{"compound": "Sc6IrGe2", "space_group": "P-62m", "method": "r2SCAN", "log moment slope with log volume": -0.22, "hydrostatic bulk modulus [GPa]": 90.9}
{"compound": "monoclinic Cd1 Cu2 S2 Se2 Sn1 (100) surface", "space_group": "C2, monoclinic", "method": "r²SCAN+rVV10", "surface ionization energy [eV]": 5.1}